CdMo deposited on ZrO$_2$ | r2SCAN with HSE06 band edges (remark: a learned potential made the glass; doubtful) | Schottky barrier Φ$_p$ 4.066 eV
crystalline W$_3$AlN$_4$ deposited on HfO$_2$ | r2SCAN with HSE06 band edges (remark: a learned potential made the glass; doubtful) | Schottky barrier Φ$_p$ 3.922 eV
interface between Nb$_{0.7}$Si$_{0.3}$O$_{2.35}$ and GaN | r2SCAN with hybrid band edges (remark: a learned potential made the glass) | E$_v$(GaN) - E$_v$(Nb$_{0.7}$Si$_{0.3}$O$_{2.35}$) 1.481 eV
interface between Ba$_2$Y$_2$O$_5$ and GaN | r2SCAN with hybrid band edges (remark: a learned potential made the glass) | E$_v$(GaN) - E$_v$(Ba$_2$Y$_2$O$_5$) 0.261 eV
crystalline TiAlN2 on amorphous ZrO2 with 4.5 O/nm² between them | r2SCAN with HSE06 band edges (remark: a learned potential made the glass; doubtful) | Schottky barrier Φ$_p$ 3.205 eV
interface between Hf$_{0.3}$Sn$_{0.7}$O$_2$ and GaN | r2SCAN with hybrid band edges (remark: a learned potential made the glass) | E$_v$(GaN) - E$_v$(Hf0.3Sn0.7O2) 1.206 eV
Nb3Mo on amorphous SiO2 | r2SCAN with HSE06 band edges (remark: a learned potential made the glass; doubtful) | Schottky barrier Φ$_p$ 5.291 eV
P-6m2 ZrTe(10-10) on Cmc21 Bi2SiO5(100) | r2SCAN+rVV10 with HSE06 band edges (remark: this method failed a lab check: a barrier's change between two metals on one substrate) | Schottky barrier Φ$_p$ 2.86 eV
amorphous Y0.6Al0.4O1.5 on GaN | r2SCAN with hybrid band edges (remark: a learned potential made the glass) | E$_v$(GaN) - E$_v$(Y$_{0.6}$Al$_{0.4}$O$_{1.5}$) 1.19 eV
Ti3Ca on amorphous HfO2 | r2SCAN with HSE06 band edges (remark: a learned potential made the glass; doubtful) | Schottky barrier Φ$_p$ 4.657 eV
Nb$_3$La deposited on ZrO$_2$ | r2SCAN with HSE06 band edges (remark: a learned potential made the glass; doubtful) | Schottky barrier Φ$_p$ 4.331 eV
LaZn deposited on HfO$_2$ | r2SCAN with HSE06 band edges (remark: a learned potential made the glass; doubtful) | Schottky barrier Φ$_p$ 4.515 eV
interface between Mg$_{0.9}$Sr$_{0.1}$O$_{0.73}$N$_{0.18}$ and GaN | r2SCAN with hybrid band edges (remark: a learned potential made the glass) | E$_v$(GaN) - E$_v$(Mg$_{0.9}$Sr$_{0.1}$O$_{0.73}$N$_{0.18}$) -0.075 eV
amorphous Zr0.6La0.4O1.8 on 4H-SiC | r2SCAN with hybrid band edges (remark: a learned potential made the glass) | E$_v$(4H-SiC) - E$_v$(Zr$_{0.6}$La$_{0.4}$O$_{1.8}$) 2.172 eV
Al(100) contact to PbS(100) | r2SCAN+rVV10 with HSE06 band edges (remark: this method failed a lab check: a barrier's change between two metals on one substrate) | Schottky barrier Φ$_p$ 0.601 eV
crystalline IrNb deposited on HfSiO$_4$, interfacial oxygen 4.5 nm⁻² | r2SCAN with HSE06 band edges (remark: a learned potential made the glass; doubtful) | Schottky barrier Φ$_p$ 3.994 eV